With r2SCAN, we obtain for Ti8Bi in I4/mmm a titanium 3d occupation number per atom of 2.9, a barycentre of the filled part of the Ti 3d band referenced to the Fermi energy of -1.15 eV, a bismuth 6s occupation number per atom of 1.7, a barycentre of the filled part of the Bi 6s band referenced to the Fermi energy of -11.97 eV, a bismuth 6p occupation number per atom of 3.9 and a barycentre of the filled part of the Bi 6p band referenced to the Fermi energy of -3.76 eV.
With r2SCAN, we obtain for Cd(HF2)2 in Fddd a CBM effective mass of 0.51 m0.
With r2SCAN, we obtain for La4BaSi3O13 in P6_3, hexagonal an energy above hull (E_hull) of 0.0 meV/atom, a cohesive energy of 6.81 eV atom⁻¹ and a theoretical density of 5.38 g/cm³.
With r2SCAN, we obtain for GaCuTi2 in P4/mmm, tetragonal a magnetic moment per atom of 0.45 μ_B/atom.
With HSE06+D3(BJ), we obtain for C7H5IO2 in P21 (at 1.5 GPa) a theoretical Eg^dir of 2.939 eV.
Calculations on the Pm-3m KZnF3 (100)/Pm-3m PbTiO3 (100) heterointerface with r2SCAN+rVV10 with HSE06 band edges yield a barrier height for holes going from the film to the substrate of -2.66 eV and a barrier height for electrons going from the substrate to the film of 1.01 eV.
Calculations on interstitial Bi in BiCuPtS3 in P212121 (in the growth that favours it most) with r2SCAN with HSE06 band edges (remark: further charges may be stable) yield a ΔEf(q = 0) with the Fermi energy at the VBM of 3.26 eV.
Calculations on cubic spinel cobalt ferrite (6 GPa) with r2SCAN yield a mean atomic volume of 10.4 Å³/atom.
With r2SCAN, we obtain for HgMg3Rb2F12 in R-3m, rhombohedral a Nv at 300 K of 6.8e+20 per cm³, a splitting between the top valence band and the next same-spin band of 0.00 eV and a splitting between the highest spin-up and highest spin-down valence states of 0.05 eV.
With r2SCAN+U, we obtain for NiMn3Cr2P6O24 in P1, triclinic an elastic stiffness constant C24 of 6.2 GPa, an elastic stiffness constant C25 of -15.0 GPa, an elastic stiffness constant C26 of -12.0 GPa, an elastic stiffness constant C34 of -12.5 GPa, an elastic stiffness constant C35 of -14.6 GPa and an elastic stiffness constant C36 of -1.7 GPa.
Calculations on AgIrSc2 in Fm-3m, cubic with LDA yield a mean atomic volume of 17.0 Å³/atom.
Calculations on LaBi3 in I4/mmm with r2SCAN+rVV10 yield a La 5d partial density of states at the Fermi level per eV per La atom of 0.44, a La 4f partial density of states at the Fermi level per eV per La atom of 0.19, a Bi 6s partial density of states at the Fermi level per eV per Bi atom of 0.036 and a Bi 6p partial density of states at the Fermi level per eV per Bi atom of 0.58.
With r2SCAN, we obtain for zircon-type holmium vanadate (calculated at 300 K) a single-grain lattice thermal conductivity κl (a axis, 100 nm grain) of 5.0 W/mK, an intragranular κ_lat along the b axis (grain size 100 nm) of 5.0 W/mK and a lattice contribution to the thermal conductivity along c within one grain of size 100 nm of 6.6 W/mK.
Calculations on Bi2CaO4 in C2/m, monoclinic with SevenNet-l3i5 (machine-learned potential) yield a G_VRH of 25.61 GPa, a Young's modulus (Voigt–Reuss–Hill average) of 65.46 GPa, an isotropic Poisson ratio (VRH) of 0.278, a polycrystalline longitudinal sound velocity of 3.476 km/s, a polycrystalline transverse sound velocity of 1.929 km/s and a Debye temperature from elastic constants of 244.1 K.
With r2SCAN + spin-orbit coupling, we obtain for platinum disulphide (PtS2) in R-3m, rhombohedral (remark: The undoped crystal's own electrons and holes change the coefficient by 10 μV/K or more up to 10¹⁹ per cm³ at 900 K, and the second set's often at heavier doping and lower temperature too. Those values, of which some even have their sign reversed, hang on the gap, and on giving electrons and holes the same relaxation time. r2SCAN usually makes a gap too narrow. HSE06 gives these bands a gap of 1.55 eV) an intrinsic a-axis conductivity per unit relaxation time (σa/τ) at T = 600 K of 0.0019 ×10¹⁸ per Ω m s, an intrinsic a-axis conductivity per unit relaxation time (σa/τ) at T = 900 K of 0.084 ×10¹⁸ per Ω m s, an intrinsic electrical conductivity in the c direction divided by the relaxation time at 600 K of 0.0014 ×10¹⁸ per Ω m s and an intrinsic electrical conductivity in the c direction divided by the relaxation time at 900 K of 0.057 ×10¹⁸ per Ω m s.
Calculations on Nb2Sr3As4 in P2_1/m, monoclinic with r2SCAN (remark: the magnetic order is undecided) yield a magnetic moment per atom of 0.04 μ_B/atom.